DFT results

formula  symmetry  system  expt.  method  result
triclinic Br3 Rb1 Tl1  P-1  -  -  HSE  calculated Eg (direct) 2.91 eV
hexagonal Ba1 In2 Sb2  P63/mmc  -  -  r2SCAN+rVV10  D_calc 5.74 g cm⁻³; E_hull (compound itself excluded from the hull) -19 meV atom⁻¹; cohesive energy (E_coh) 3.28 eV/atom; total DOS at the Fermi energy 0.00 per eV per atom
tetragonal Ag2 Pd1  I4/mmm  -  -  r²SCAN  D_calc 10.84 g cm⁻³; E_hull (compound itself excluded from the hull) 13 meV atom⁻¹; total DOS at the Fermi energy 0.35 per eV per atom
tetragonal Bi1 Gd1 O8 P2  I-4m2  -  -  r²SCAN  D_calc 6.04 g cm⁻³; E_hull (compound itself excluded from the hull) 17 meV atom⁻¹; cohesive energy (E_coh) 5.63 eV/atom
HfWC  P3m1  -  -  GGA-PBE  DOS near EF (about ±0.2 eV) 0.327 states/eV per atom; Fermi-surface average of vF 2.220 10⁵ m/s
Ca2Mg3Ag  P63/mmc  -  -  r²SCAN  width of the hyperbolic energy window 0.00 eV; metric chroma (C*) 11; perceptual lightness L* 92; colour coordinate a* -3; yellowness (b*) 11; minimum plasma energy over polarizations 4.47 eV
SrPb2N2  P-3m1  -  -  r²SCAN  D_calc 8.34 g cm⁻³; cohesive energy (E_coh) 3.65 eV/atom
InAl2P2As  P3m1  -  -  GFN1-xTB (tight binding)  softest optical mode frequency at q = 0 (negative if unstable) 40.98 cm^-1
tetragonal Ga2 Nb3 Ti4  I4/mmm  -  -  r²SCAN  D_calc 6.72 g cm⁻³; E_hull (compound itself excluded from the hull) 48 meV atom⁻¹; cohesive energy (E_coh) 5.13 eV/atom; total DOS at the Fermi energy 1.01 per eV per atom
trigonal B1 H2 P1  P3m1  -  -  r2SCAN+rVV10  D_calc 1.69 g cm⁻³; E_hull (compound itself excluded from the hull) -14 meV atom⁻¹; cohesive energy (E_coh) 3.89 eV/atom
Cd3ZnSe4  Pmm2  -  -  GGA-PBE  mean atomic volume 28.1 Å3/atom
hexagonal S1 Se1 Sn1  P63mc  +1.6% (0001) biaxial strain  -  DFT-LDA  calculated min. direct gap 0.646 eV
Sr2NdFeO5  Ima2  -  -  r2SCAN+U  first-step weight loss due to O2 release 5.3 %
LaCoO3  P-1  -  LaCoO3 (phase not stated): saturation moment per atom = 0.14 μB (epitaxial film under tensile strain)  HSE  magnetic moment per atom 0.40 μB per atom
triclinic O7 Se2 Sr2  P-1  -  -  DD-r2SCANH with spin-orbit coupling  calculated bandgap energy 7.47 eV
monoclinic Al1 Ga2 Li3 S6  C2  2D sheet, number of layers: 3  -  PBE+D3(BJ)  cleavage energy 0.36 J/m²